Computed values

PET-OMat-S (machine-learned potential) gives LiScNbCoCu2Al3 (Pm) an arithmetic mean of the Voigt and Reuss shear moduli of 42.36 GPa, a Young's modulus E in the Hill approximation of 111.4 GPa, an isotropic Poisson ratio (VRH) of 0.315, a speed of sound (longitudinal, polycrystalline) of 5.621 km/s, a v_t (polycrystal) of 2.922 km/s and a θ_D from elastic constants of 392.0 K. r²SCAN+U, scaled to measurement predicts that SrCaO2 (I-42d) has a r²SCAN+U emission energy E_em of Mn²⁺ of 2.56 eV. r²SCAN+U predicts that CaFe3O5 (Cmcm) has a m*_DOS (electrons) of 18 m_e, an effective density of states at the conduction band edge at room temperature of 1.9e+21 cm^-3, a spacing of the two lowest conduction bands in the spin channel of the CBM of 0.00 eV, a hole effective mass m_p* of 10 m_e, a valence-band density-of-states effective mass of 9.6 m_e and a valence band effective density of states N_v at room temperature of 7.5e+20 cm^-3. HISS gives a (010)-oriented BaScAuSe3 surface (P21/m) (8.1-Å-thick slab) a surface ionization energy of 5.63 eV. r²SCAN gives Hf2Co3Ga (P63/mmc) an antiferromagnetic ordering temperature of 374 K, a magnetic transition temperature (MFA) of 808 K, a Curie–Weiss temperature of 667 K, a spin wave (SW) bandwidth W_SW of 661 meV and a maximum magnon velocity of 28 km/s. GGA-PBEsol predicts that CaNiO2 (Pmmn) (at a pressure of 2 GPa) has a magnetization M of 0.48 μB per atom. r²SCAN+U shifted to the HSE06 gap predicts that PbCrAsO6 (P312) has a long-wavelength refractive index of 2.84, a high-frequency dielectric constant of 8.07, a refractive index n (λ = 589 nm) of 1.98, a long-wavelength refractive-index anisotropy of 0.318, a birefringence (λ = 589 nm) of 0.514 and an optical absorption edge at 1 μm⁻¹ (direct transitions only) of 1.03 eV. HSE06 + SOC predicts that hole-type charge carriers in β-gallium monosulfide (P63/mmc) has a largest ratio of power factor to scattering time at room temperature of 7.8 ×10¹⁰ W/(m K² s) and a largest ratio of power factor to scattering time at 600 K of 18 ×10¹⁰ W/(m K² s).